First-principles data

At the r²SCAN+rVV10 level, P21/c TaON(11-1) covered by P21/c HfO2(11-1) shows a work of separation of 2.98 J/m², a shortest distance across of 2.00 Å and an interface dipole of -0.295 eV.